TeCl4 (C2/c, No. 15) by vdW-DF-cx => conventional cell volume 2474 Å³, number of atoms in the cell 80
ordered Si0.5Ge0.4Sn0.1 (Imm2, No. 44) by PET-OMat-S (machine-learned potential) => conventional cell volume (20 atoms) 461.4 Å³
ScCa3NSb2 (Immm, No. 71) by r2SCAN => conventional cell volume 341.3 Å³, number of formula units Z 2
Ti2CeNa3Se6 (C2/m, No. 12) by r2SCAN => conventional cell volume (24 atoms) 569.5 Å³
Ti2AlN3 (R3m, No. 160) by r2SCAN => conventional cell volume (hexagonal axes, 36 atoms) 358.2 Å³
Sn3Cd3Th2 (Pmmm, No. 47) by r2SCAN => conventional cell volume 208.2 Å³, number of atoms in the cell 8, volume per atom 26.02 Å³
GaN by GFN1-xTB (tight binding) => conventional cell volume (4 atoms) 51.84 Å³
Cs3Sn2Br7 (I4/mmm) by r2SCAN+rVV10 => conventional cell volume 972.0 Å³, number of formula units Z 2
monoclinic HfO2 (P21/c) by SevenNet-0 (machine-learned potential) => conventional cell volume (12 atoms) 139.6 Å³
TiSTe (I212121, No. 24) by r2SCAN => conventional cell volume (Z = 4) 383.9 Å³, volume per atom 31.99 Å³
Cd3B2O6 (Pnnm, No. 58) by r2SCAN => conventional cell volume 259.4 Å³, number of atoms in the cell 22
Tl2S (P-3m1, No. 164) by HSE06 => conventional cell volume 100.1 Å³, number of formula units Z 1
InPt8Ti7Si8 (F-43m, No. 216) by r2SCAN => conventional cell volume (96 atoms) 1644 Å³
In7NAs3Sb3 (R3m) by PBEsol => conventional cell volume (hexagonal axes, 42 atoms) 1216 Å³
BiSeO (I4/mmm, No. 139) by PET-OMAD-S (machine-learned potential) => conventional cell volume 243.2 Å³, number of atoms in the cell 12
ScYO3 (Cm) by MACE-MPA-0 (machine-learned potential) => conventional cell volume (20 atoms) 278.9 Å³